{"compound": "Rb2TbYO4", "space_group": "P-3m1, trigonal", "system": "yttrium vacancy, defect formation energy minimized over growth conditions", "method": "r²SCAN with HSE06 band edges", "formation energy with Fermi level at valence band top (charge +3) [eV]": 3.62, "formation energy with Fermi level at valence band top (charge +1) [eV]": 4.21, "formation energy with Fermi level at valence band top (charge -2) [eV]": 7.65, "formation energy with Fermi level at valence band top (charge -3) [eV]": 10.11}
{"compound": "HgTe", "space_group": "P3221", "system": "Sb on Te's site, in the growth that favours it most", "method": "r²SCAN+rVV10 with HSE06 band edges", "formation energy with Fermi level at valence band top (charge +1) [eV]": 0.43, "formation energy with Fermi level at valence band top (charge -1) [eV]": 0.76}
{"compound": "Al6C3N2", "space_group": "R-3m, rhombohedral", "system": "nitrogen on the aluminum site, growth environment most conducive to this defect, lattice site 6c (0, 0, 0.19)", "method": "r²SCAN with HSE06 band edges", "remark": "further charges may be stable", "formation energy with Fermi level at valence band top (charge +2) [eV]": 6.14, "formation energy with Fermi level at valence band top (charge +1) [eV]": 6.11}
{"compound": "wurtzite GaN", "space_group": "P63mc", "system": "interstitial Ta, in the growth that favours it most", "method": "r²SCAN with HSE06 band edges", "formation energy with Fermi level at valence band top (charge +2) [eV]": 5.64, "formation energy with Fermi level at valence band top (charge +1) [eV]": 8.49, "formation energy with Fermi level at valence band top (charge 0) [eV]": 11.66}
{"compound": "LiBeP", "space_group": "P4/nmm, tetragonal", "system": "beryllium on the lithium site, defect formation energy minimized over growth conditions", "method": "r²SCAN with HSE06 band edges", "formation energy with Fermi level at valence band top (charge +1) [eV]": 0.44, "formation energy with Fermi level at valence band top (charge 0) [eV]": 2.04, "formation energy with Fermi level at valence band top (charge -1) [eV]": 3.83, "formation energy with Fermi level at valence band top (charge -2) [eV]": 6.01}
{"compound": "ceria (CeO2)", "space_group": "Fm-3m, cubic", "system": "thulium substitutional on cerium, defect formation energy minimized over growth conditions", "method": "r²SCAN with HSE06 band edges", "remark": "further charges may be stable", "formation energy with Fermi level at valence band top (charge -1) [eV]": 2.44}
{"compound": "YScO3", "space_group": "Ibca", "system": "interstitial O, in the growth that favours it most", "method": "r²SCAN with HSE06 band edges", "remark": "further charges may be stable", "formation energy with Fermi level at valence band top (charge 0) [eV]": 1.76, "formation energy with Fermi level at valence band top (charge -1) [eV]": 4.17, "formation energy with Fermi level at valence band top (charge -2) [eV]": 5.99}
{"compound": "Zn2SnSiN4", "space_group": "Pmn21, orthorhombic", "system": "aluminum substitutional on tin, Δμ from equilibrium with the host's decomposition products", "method": "r²SCAN with HSE06 band edges", "remark": "further charges may be stable", "formation energy with Fermi level at valence band top (charge -1) [eV]": 2.13}
{"compound": "sillimanite (Al2SiO5)", "space_group": "Pnma, orthorhombic", "system": "interstitial silicon, defect formation energy minimized over growth conditions", "method": "r²SCAN with HSE06 band edges", "formation energy with Fermi level at valence band top (charge -3) [eV]": 25.57, "formation energy with Fermi level at valence band top (charge -4) [eV]": 32.55}
{"compound": "BaSi4O9", "space_group": "P-6c2", "system": "P on Si's site, site 6k at 0.45 0.03 0.25, in the growth that favours it most", "method": "r²SCAN with HSE06 band edges", "formation energy with Fermi level at valence band top (charge +1) [eV]": -2.28, "formation energy with Fermi level at valence band top (charge -1) [eV]": 7.37}
{"compound": "MgSn2O3", "space_group": "Pnma, orthorhombic", "system": "cobalt substitutional on magnesium, defect formation energy minimized over growth conditions", "method": "r²SCAN with HSE06 band edges", "formation energy with Fermi level at valence band top (charge +1) [eV]": 0.99, "formation energy with Fermi level at valence band top (charge 0) [eV]": 0.57, "formation energy with Fermi level at valence band top (charge -1) [eV]": 2.06, "formation energy with Fermi level at valence band top (charge -2) [eV]": 3.89, "formation energy with Fermi level at valence band top (charge -3) [eV]": 6.18}
{"compound": "tetragonal SnO", "system": "oxygen vacancy, defect formation energy minimized over growth conditions", "method": "r²SCAN+rVV10 with HSE06 band edges", "remark": "further charges may be stable", "formation energy with Fermi level at valence band top (charge 0) [eV]": 1.43}
{"compound": "NaPrO2", "space_group": "I41/amd, tetragonal", "system": "europium substitutional on praseodymium, defect formation energy minimized over growth conditions", "method": "r²SCAN with HSE06 band edges", "formation energy with Fermi level at valence band top (charge +2) [eV]": -0.42, "formation energy with Fermi level at valence band top (charge +1) [eV]": -0.82, "formation energy with Fermi level at valence band top (charge 0) [eV]": 0.05, "formation energy with Fermi level at valence band top (charge -1) [eV]": 3.62}
{"compound": "La2Zr2O7", "space_group": "Fd-3m, cubic", "system": "cerium substitutional on lanthanum, defect formation energy minimized over growth conditions", "method": "r²SCAN with HSE06 band edges", "formation energy with Fermi level at valence band top (charge +1) [eV]": -2.81, "formation energy with Fermi level at valence band top (charge 0) [eV]": 0.01, "formation energy with Fermi level at valence band top (charge -1) [eV]": 4.82, "formation energy with Fermi level at valence band top (charge -2) [eV]": 9.30, "formation energy with Fermi level at valence band top (charge -3) [eV]": 14.25}
{"compound": "Ba3Sb2S7", "space_group": "C2/c, monoclinic", "system": "oxygen substitutional on sulfur, Wyckoff site 8f, x = 0.25, y = 0.1, z = 0.63, optimal growth conditions for forming this defect", "method": "r²SCAN+rVV10 with HSE06 band edges", "remark": "further charges may be stable", "formation energy with Fermi level at valence band top (charge 0) [eV]": 0.97, "formation energy with Fermi level at valence band top (charge -1) [eV]": 3.04}
{"compound": "Li7TaO6", "space_group": "R3", "system": "Er on Li's site, site 3a at 0 0 0, in the growth that favours it most", "method": "r²SCAN with HSE06 band edges", "remark": "further charges may be stable", "formation energy with Fermi level at valence band top (charge +2) [eV]": -6.41, "formation energy with Fermi level at valence band top (charge +1) [eV]": -1.54, "formation energy with Fermi level at valence band top (charge 0) [eV]": 3.72}
{"compound": "Zn5Te4S", "space_group": "Imm2, orthorhombic", "system": "interstitial sulfur, defect formation energy minimized over growth conditions", "method": "r²SCAN+rVV10 with HSE06 band edges", "remark": "further charges may be stable", "formation energy with Fermi level at valence band top (charge 0) [eV]": 1.82, "formation energy with Fermi level at valence band top (charge -1) [eV]": 3.97, "formation energy with Fermi level at valence band top (charge -2) [eV]": 5.22}
{"compound": "anorthite (CaAl2Si2O8)", "space_group": "P-1, triclinic", "system": "aluminum on the silicon site, Wyckoff position 2i (0.4, 0.76, 0.45), at the chemical potential limit that most favours the defect", "method": "r²SCAN with HSE06 band edges", "formation energy with Fermi level at valence band top (charge +1) [eV]": 2.88, "formation energy with Fermi level at valence band top (charge 0) [eV]": 2.73, "formation energy with Fermi level at valence band top (charge -1) [eV]": 4.16}
{"compound": "Cd2Si2AsP3", "space_group": "C2, monoclinic", "system": "oxygen substitutional on phosphorus, growth environment most conducive to this defect, lattice site 4c (0.25, 0.24, 0.3)", "method": "r²SCAN with HSE06 band edges", "formation energy with Fermi level at valence band top (charge +1) [eV]": 1.06, "formation energy with Fermi level at valence band top (charge 0) [eV]": 2.65, "formation energy with Fermi level at valence band top (charge -1) [eV]": 4.01, "formation energy with Fermi level at valence band top (charge -2) [eV]": 6.22, "formation energy with Fermi level at valence band top (charge -3) [eV]": 8.37}
{"compound": "Ga2SiS", "space_group": "I-42d, tetragonal", "system": "interstitial silicon, defect formation energy minimized over growth conditions", "method": "r²SCAN with HSE06 band edges", "formation energy with Fermi level at valence band top (charge +4) [eV]": 2.17, "formation energy with Fermi level at valence band top (charge +3) [eV]": 1.92, "formation energy with Fermi level at valence band top (charge +2) [eV]": 1.46, "formation energy with Fermi level at valence band top (charge +1) [eV]": 2.05, "formation energy with Fermi level at valence band top (charge 0) [eV]": 3.05, "formation energy with Fermi level at valence band top (charge -1) [eV]": 4.43}
{"compound": "orthorhombic LaScO3", "system": "scandium vacancy, defect formation energy minimized over growth conditions", "method": "r²SCAN with HSE06 band edges", "formation energy with Fermi level at valence band top (charge +3) [eV]": 2.90, "formation energy with Fermi level at valence band top (charge +2) [eV]": 3.47, "formation energy with Fermi level at valence band top (charge +1) [eV]": 4.29, "formation energy with Fermi level at valence band top (charge 0) [eV]": 5.71, "formation energy with Fermi level at valence band top (charge -1) [eV]": 7.10, "formation energy with Fermi level at valence band top (charge -3) [eV]": 9.22}
{"compound": "rhombohedral WS2", "system": "oxygen substitutional on sulfur, lattice site 3a (0 0 0.25), growth environment most favourable for its incorporation", "method": "r²SCAN+rVV10 with HSE06 band edges", "formation energy with Fermi level at valence band top (charge 0) [eV]": 0.45}
{"compound": "C19H20O", "space_group": "Cmc21, orthorhombic", "system": "chlorine substitutional on oxygen, Δμ from equilibrium with the host's decomposition products", "method": "r²SCAN+rVV10 with HSE06 band edges", "formation energy with Fermi level at valence band top (charge 0) [eV]": 1.41, "formation energy with Fermi level at valence band top (charge -1) [eV]": 5.59}
{"compound": "Sr6SeS5", "space_group": "C2/m, monoclinic", "system": "chlorine substitutional on sulfur, 4g site at (0, 0.33, 0), under growth conditions most favorable to the defect", "method": "r²SCAN+rVV10 with HSE06 band edges", "formation energy with Fermi level at valence band top (charge +1) [eV]": -3.13, "formation energy with Fermi level at valence band top (charge 0) [eV]": 0.17}